{"compound": "Ba3Hf2O7 (barium hafnium oxide)", "space_group": "I4/mmm", "system": "interstitial hydrogen (H_i)", "method": "r²SCAN with HSE06 band edges", "transition level (1+/1−) above Ev [eV]": 3.27, "transition level (1+/1−) below Ec [eV]": 1.92}